First-principles data

Y2MoO6(100) [C2/c] on Cu2ZnSnS4(100) [I-4] was studied in r2SCAN+rVV10, where its interface separation energy equals 1.16 J m-2, its minimum atom–atom distance between film and substrate equals 1.93 Å and its interface dipole barrier equals -0.351 eV.
P-3m1 ZrTe2(0001) on Fd-3m HfW2(111) was studied in r2SCAN+rVV10, where its interface separation energy equals 2.03 J m-2, its minimum atom–atom distance between film and substrate equals 2.63 Å and its contact potential difference (CPD) equals 1.32 eV.
SnS2(0001) [P-3m1] on AlN(0001)A [P6_3mc] was studied in r2SCAN+rVV10, where its interface separation energy equals 1.03 J m-2, its minimum atom–atom distance between film and substrate equals 1.64 Å and its interface dipole barrier equals 0.57 eV.
I4/mmm NbGa3(001) on I41/amd TiO2(112) was studied in r2SCAN+rVV10 (remark: this method failed a lab check: work of separation), where its interface separation energy equals 1.43 J m-2.
LaSF(001) [P4/nmm] on RbSmS2(10-11) [R-3m] was studied in r2SCAN+rVV10, where its interface separation energy equals 0.42 J m-2, its minimum atom–atom distance between film and substrate equals 2.90 Å and its interface dipole barrier equals 1.64 eV.
Cc Cu2SiS3(010) on Fm-3m Cs2TeCl6(110) was studied in r2SCAN+rVV10, where its interface separation energy equals 0.300 J m-2, its minimum atom–atom distance between film and substrate equals 2.25 Å and its interface dipole barrier equals 1.29 eV.
Ir(100) [Fm-3m] on LaCuOS(102) [P4/nmm] was studied in r2SCAN+rVV10 (remark: this method failed a lab check: work of separation), where its interface separation energy equals 2.30 J m-2.
Within r2SCAN+rVV10, Ru7B3(11-20) [P6_3mc] on Te3SeO8(001) [P-1] (remark: this method failed a lab check: work of separation) is found to have an interface separation energy of 1.82 J m-2.
GaAs(110) [F-43m] on ZrMo2O8(001) [C2/c] was studied in r2SCAN+rVV10, where its interface separation energy equals 0.555 J m-2, its minimum atom–atom distance between film and substrate equals 2.09 Å and its interface dipole barrier equals 0.0829 eV.
YF3(010) [Pnma] on Cs2GeF6(110) [Fm-3m] was studied in r2SCAN+rVV10, where its interface separation energy equals 0.393 J m-2, its minimum atom–atom distance between film and substrate equals 2.42 Å and its interface dipole barrier equals 1.29 eV.
Within r2SCAN+rVV10, Bi2OS2(001) [P4/nmm] on InGa3N4(010) [Cm] [wurtzite (11-20)] is found to have an interface separation energy of 1.25 J m-2, a minimum atom–atom distance between film and substrate of 2.48 Å and an interface dipole barrier of 0.01 eV.
AlInN2(100) [Pmc2_1] [wurtzite (11-20)] on RbF(100) [Fm-3m] was studied in r2SCAN+rVV10, where its interface separation energy equals 1.08 J m-2, its minimum atom–atom distance between film and substrate equals 1.90 Å and its interface dipole barrier equals 5.63 eV.
Within r2SCAN+rVV10, FeNi(001) [P4/mmm] on CaWO4(001) [I4_1/a] (remark: this method failed a lab check: work of separation) is found to have an interface separation energy of 1.33 J m-2.
Within r2SCAN+rVV10, F-43m BeSe(110) on F-43m SiC(110) is found to have an interface separation energy of 1.33 J m-2, a minimum atom–atom distance between film and substrate of 1.68 Å and an interface dipole barrier of 0.392 eV.
Within r2SCAN+rVV10, Pt2Si(112) [I4/mmm] on ZnO(11-20) [P6_3mc] (remark: this method failed a lab check: work of separation) is found to have an interface separation energy of 1.56 J m-2.
Within r2SCAN+rVV10, I41/a NbO2(100) on F-43m BN(110) is found to have an interface separation energy of 1.11 J m-2, a minimum atom–atom distance between film and substrate of 1.44 Å and an interface dipole barrier of -1.98 eV.
Within r2SCAN+rVV10, Cu2SiSe3(010) [Cc] on Dy2O3(110) [Ia-3] is found to have an interface separation energy of 1.51 J m-2, a minimum atom–atom distance between film and substrate of 1.65 Å and an interface dipole barrier of 2.98 eV.
Within r2SCAN+rVV10, Pm-3m LaPd3(110) on C2/m NbSb2(001) is found to have an interface separation energy of 2.81 J m-2, a minimum atom–atom distance between film and substrate of 2.46 Å and a contact potential difference (CPD) of 0.49 eV.
Within r2SCAN+rVV10, Al(110) [Fm-3m] on HfTe5(010) [Cmcm] is found to have an interface separation energy of 0.45 J m-2, a minimum atom–atom distance between film and substrate of 2.69 Å and a contact potential difference (CPD) of -0.43 eV.
SnS2(0001) [P-3m1] on ZrO2(111) [Fm-3m] was studied in r2SCAN+rVV10, where its interface separation energy equals 0.451 J m-2, its minimum atom–atom distance between film and substrate equals 3.23 Å and its interface dipole barrier equals -0.464 eV.
MgCu2(100) [Fd-3m] on Th(100) [Fm-3m] was studied in r2SCAN+rVV10, where its interface separation energy equals 2.64 J m-2, its minimum atom–atom distance between film and substrate equals 2.75 Å and its contact potential difference (CPD) equals 0.691 eV.
Within r2SCAN+rVV10, P-6m2 WN(10-10) on P3121 Te(10-10), fit 2 (remark: this method failed a lab check: work of separation) is found to have an interface separation energy of 0.793 J m-2.
P63/mmc Cr2AlC(0001) on P6/mmm NdGa2(0001) was studied in r2SCAN+rVV10, where its interface separation energy equals 3.82 J m-2, its minimum atom–atom distance between film and substrate equals 2.40 Å and its contact potential difference (CPD) equals 0.38 eV.
Within r2SCAN+rVV10, ZrS3(001) [P2_1/m] on Sr3GeO(100) [Pnma] is found to have an interface separation energy of 1.30 J m-2 and a minimum atom–atom distance between film and substrate of 2.85 Å.